DFT results

| Formula | Space group | System | Theory | Result |
|---|---|---|---|---|
| BiTi8O7 | Cmmm | neutral V(O) defect, 4j site at (0, 0.18, 0.5), O-rich conditions | r²SCAN | unrelaxed formation energy 5.95 eV |
| Ba3Ta4O12 | Im-3m | neutral V(O) defect, oxygen-rich environment | r²SCAN | unrelaxed formation energy 7.19 eV; change of net moment 0.0 μB |
| Zr5Sn4 | P6_3/mcm | neutral V(Zr) defect, 6g position, fractional coordinates 0.28, 0, 0.25, Zr-rich chemical potential | r²SCAN | unrelaxed formation energy 2.85 eV; change of net moment 0.0 μB |
| CuP2O6 (cupric metaphosphate) | C2/c | neutral V(P) defect, at (0.19, 0.01, 0.2), Wyckoff 8f, μ_P at the P-rich limit | r²SCAN | unrelaxed formation energy 14.50 eV; change of net moment 3 μB |
| 6R-tantalum(IV) selenide | - | neutral V(Ta) defect, Wyckoff position 3a at (0, 0, 0), Ta-rich limit | r²SCAN+rVV10 | unrelaxed formation energy 3.60 eV |
| CaCuP2O7 | P2_1/c | neutral V(Cu) defect, copper-rich environment | r²SCAN | unrelaxed formation energy 5.28 eV |
| Zr3CN2 | Immm | neutral V(Zr) defect, Wyckoff position 2a at (0, 0, 0), Zr-rich limit | r²SCAN | unrelaxed formation energy 5.41 eV; change of net moment 0.0 μB |
| Sn3(PO4)F3 | R3 | neutral V(O) defect, O-rich growth, Wyckoff site 9b at x = 0.09, y = 0.94, z = 0.94 | r²SCAN | unrelaxed formation energy 4.97 eV; change of net moment 0.0 μB |
| MnP-type PdSi | Pnma | neutral Pd vacancy, Pd-rich | r²SCAN | unrelaxed formation energy 2.63 eV; change of net moment 0.0 μB |
| scheelite-type lanthanum orthoarsenate | - | neutral V(La) defect, lanthanum-rich environment | r²SCAN | unrelaxed formation energy 16.86 eV; change of net moment 1 μB |
| zeta-Cu10Sb3 | - | neutral V(Cu) defect, Cu-rich environment, lattice site 6h, frac. coords 0.17 0.05 0.25 | r²SCAN | unrelaxed formation energy -0.11 eV; change of net moment 0.0 μB |
| Na2Th(PO4)2 | C2/c | neutral Na vacancy, site 8f at 0.11 0.19 0.46, Na-rich | r²SCAN | unrelaxed formation energy 5.67 eV; change of net moment 1 μB |
| TiW7 | Im-3m | neutral Ti vacancy, Ti-rich | r²SCAN | unrelaxed formation energy 4.94 eV; change of net moment 0.0 μB |
| ordered AlSb0.5P0.5 | I-42d | neutral V(Al) defect, aluminum-rich environment | r²SCAN+rVV10 | unrelaxed formation energy 4.15 eV; change of net moment 0.9 μB |
| ScRhIrSi2 | I-4m2 | neutral V(Rh) defect, rhodium-rich environment | r²SCAN | unrelaxed formation energy 2.94 eV; change of net moment 0.0 μB |
| Mn6Ni16P7 | Fm-3m | neutral Ni vacancy, site 32f at 0.12 0.12 0.12, Ni-rich | r²SCAN | unrelaxed formation energy 0.93 eV; change of net moment 0.3 μB |
| SrHgPb | P6_3mc | neutral V(Hg) defect, mercury-rich environment | r²SCAN | unrelaxed formation energy 0.89 eV |
| Hf12ZrN7 | R-3 | neutral V(Hf) defect, at (0.05, 0.88, 0.33), Wyckoff 18f, μ_Hf at the Hf-rich limit | r²SCAN | unrelaxed formation energy 3.37 eV; change of net moment 0.0 μB |
| Chevrel-phase Mo3Se4 | - | neutral V(Mo) defect, molybdenum-rich environment | r²SCAN | unrelaxed formation energy 2.80 eV; change of net moment 0.0 μB |
| Ba3Al2Ge2 | Immm | neutral V(Al) defect, aluminum-rich environment | r²SCAN | unrelaxed formation energy 1.83 eV |
| CrVO4-type indium orthophosphate | - | neutral V(P) defect, phosphorus-rich environment | r²SCAN | unrelaxed formation energy 16.36 eV; change of net moment 1 μB |
| Ti5Al2C3 | R-3m | neutral C vacancy, site 6c at 0 0 0.36, C-rich | r²SCAN | unrelaxed formation energy 2.99 eV; change of net moment 0.0 μB |
| LaCrGe3 | P6_3/mmc | neutral V(Ge) defect, germanium-rich environment | r²SCAN | unrelaxed formation energy 0.87 eV; change of net moment 1.5 μB |
| PtAg3 | Pm-3m | neutral V(Ag) defect, silver-rich environment | r²SCAN | unrelaxed formation energy 1.28 eV |